MgTi4(PO4)6 (space group R-3) by r2SCAN → density of states effective mass for electrons 17 m0, effective density of states for electrons at T = 300 K 1.7e+21 cm^-3, energy separation between the two lowest conduction bands 0.01 eV, mh* 2.2 m0, mh* (DOS) 2.9 m0, effective density of states at the valence band edge at 300 K 1.2e+20 cm^-3
Y₂Ti₂O₅Se₂ (space group I4/mmm) by r2SCAN → density of states effective mass for electrons 2.1 m0, effective density of states for electrons at T = 300 K 7.4e+19 cm^-3, energy separation between the two lowest conduction bands 0.02 eV, mh* 0.75 m0, mh* (DOS) 2.4 m0, effective density of states at the valence band edge at 300 K 9.6e+19 cm^-3
TlPuF₄ (space group P4/mmm) by r2SCAN → density of states effective mass for electrons 17 m0, effective density of states for electrons at T = 300 K 1.7e+21 cm^-3, gap to the next-higher conduction band in the same spin channel 0.17 eV, mh* (DOS) 26 m0, effective density of states at the valence band edge at 300 K 3.2e+21 cm^-3, splitting between the top valence band and the next same-spin band 0.03 eV
CsRbSeO₃ (space group P3̄m1) by r2SCAN → density of states effective mass for electrons 2.9 m0, effective density of states for electrons at T = 300 K 1.3e+20 cm^-3, energy separation between the two lowest conduction bands 0.40 eV, mh* 4.2 m0, mh* (DOS) 9.3 m0, effective density of states at the valence band edge at 300 K 7.1e+20 cm^-3
CsRbMoS₄ (space group P2₁/m) by r2SCAN+rVV10 → density of states effective mass for electrons 5.3 m0, effective density of states for electrons at T = 300 K 3e+20 cm^-3, energy separation between the two lowest conduction bands 0.00 eV, mh* 1.6 m0, mh* (DOS) 3.2 m0, effective density of states at the valence band edge at 300 K 1.5e+20 cm^-3
K₂PtO₂ (space group Cmc2₁) by r2SCAN → density of states effective mass for electrons 9.5 m0, effective density of states for electrons at T = 300 K 7.3e+20 cm^-3, energy separation between the two lowest conduction bands 0.00 eV, mh* 2.4 m0, mh* (DOS) 7.3 m0, effective density of states at the valence band edge at 300 K 4.9e+20 cm^-3
rubidium dodecahydro-closo-dodecaborate (space group Fm3̄) by r2SCAN → density of states effective mass for electrons 0.56 m0, effective density of states for electrons at T = 300 K 1.1e+19 cm^-3, energy separation between the two lowest conduction bands 1.27 eV, mh* 19 m0, mh* (DOS) 29 m0, effective density of states at the valence band edge at 300 K 3.9e+21 cm^-3
CaLaO₂(O₂) (space group Cm) by r2SCAN → density of states effective mass for electrons 2.8 m0, effective density of states for electrons at T = 300 K 1.2e+20 cm^-3, gap to the next-higher conduction band in the same spin channel 4.22 eV, energy of the opposite-spin conduction band minimum above the CBM 4.05 eV, mh* 2.7 m0, mh* (DOS) 1.9 m0
Ba₃Y₂H₂O₅ (space group Imm2) by r2SCAN → density of states effective mass for electrons 4.4 m0, effective density of states for electrons at T = 300 K 2.3e+20 cm^-3, energy separation between the two lowest conduction bands 0.00 eV, mh* 2.1 m0, mh* (DOS) 3.7 m0, effective density of states at the valence band edge at 300 K 1.8e+20 cm^-3
Cu2SiSe3 (space group Cc) by r2SCAN → density of states effective mass for electrons 0.14 m0, effective density of states for electrons at T = 300 K 1.3e+18 cm^-3, energy separation between the two lowest conduction bands 0.74 eV, mh* 0.63 m0, mh* (DOS) 1.4 m0, effective density of states at the valence band edge at 300 K 4.2e+19 cm^-3
FrTlCuF₆ (space group Imma) by r2SCAN → density of states effective mass for electrons 1.6 m0, effective density of states for electrons at T = 300 K 5.1e+19 cm^-3, gap to the next-higher conduction band in the same spin channel 0.18 eV, mh* 3.2 m0, mh* (DOS) 4.8 m0, effective density of states at the valence band edge at 300 K 2.6e+20 cm^-3
RaBAsO5 (space group P3121) by r2SCAN → density of states effective mass for electrons 0.47 m0, effective density of states for electrons at T = 300 K 8e+18 cm^-3, energy separation between the two lowest conduction bands 1.54 eV, mh* 2.3 m0, mh* (DOS) 4.8 m0, effective density of states at the valence band edge at 300 K 2.6e+20 cm^-3